Calculated properties

crystal; space group; method; result
Sc2HfZr4Ti; P4/mmm; DFT-r2SCAN; "distance to the convex hull 109 meV atom⁻¹; crystal binding energy relative to isolated atoms 5.14 eV atom⁻¹; total density of states (TDOS) at EF 1.33 per eV per atom; band value of the electronic specific heat coefficient 25.12 mJ/(mol K²); volumetric mass density 6.23 g cm⁻³; ΔEf with SOC 0.090 eV atom⁻¹"
NdZn5; P6/mmm; DFT-r2SCAN; "distance to the convex hull 0.0 meV atom⁻¹; total density of states (TDOS) at EF 0.32 per eV per atom; band value of the electronic specific heat coefficient 4.56 mJ/(mol K²); volumetric mass density 7.57 g cm⁻³"
Zn8Au6Mn; R-3; DFT-r2SCAN; "distance to the convex hull 21 meV atom⁻¹; crystal binding energy relative to isolated atoms 2.57 eV atom⁻¹; total density of states (TDOS) at EF 0.32 per eV per atom; band value of the electronic specific heat coefficient 11.2 mJ/(mol K²); volumetric mass density 11.23 g cm⁻³; ΔEf with SOC -0.222 eV atom⁻¹"
IrCuCa2N2; Pmmm; DFT-r2SCAN; "distance to the convex hull 7 meV atom⁻¹; crystal binding energy relative to isolated atoms 4.83 eV atom⁻¹; total density of states (TDOS) at EF 0.22 per eV per atom; band value of the electronic specific heat coefficient 3.12 mJ/(mol K²); volumetric mass density 6.32 g cm⁻³; ΔEf with SOC -0.694 eV atom⁻¹"
GaPt8Fe2; C2/m; DFT-r2SCAN; "distance to the convex hull 70 meV atom⁻¹; crystal binding energy relative to isolated atoms 5.54 eV atom⁻¹; total density of states (TDOS) at EF 0.65 per eV per atom; band value of the electronic specific heat coefficient 16.7 mJ/(mol K²); volumetric mass density 17.78 g cm⁻³; ΔEf with SOC -0.282 eV atom⁻¹"
VAu6Zn; P4/mmm; DFT-r2SCAN; "distance to the convex hull 75 meV atom⁻¹; crystal binding energy relative to isolated atoms 3.40 eV atom⁻¹; total density of states (TDOS) at EF 0.35 per eV per atom; band value of the electronic specific heat coefficient 6.64 mJ/(mol K²); volumetric mass density 15.94 g cm⁻³; ΔEf with SOC -0.077 eV atom⁻¹"
TaMn2Ni9; P4/mmm; DFT-r2SCAN; "distance to the convex hull 11 meV atom⁻¹; crystal binding energy relative to isolated atoms 4.93 eV atom⁻¹; total density of states (TDOS) at EF 0.50 per eV per atom; band value of the electronic specific heat coefficient 14.2 mJ/(mol K²); volumetric mass density 9.85 g cm⁻³; ΔEf with SOC -0.240 eV atom⁻¹"
W2NbTa8; C2/m; DFT-r2SCAN; "distance to the convex hull 6 meV atom⁻¹; crystal binding energy relative to isolated atoms 7.86 eV atom⁻¹; total density of states (TDOS) at EF 1.00 per eV per atom; band value of the electronic specific heat coefficient 25.9 mJ/(mol K²); volumetric mass density 16.37 g cm⁻³; ΔEf with SOC -0.041 eV atom⁻¹"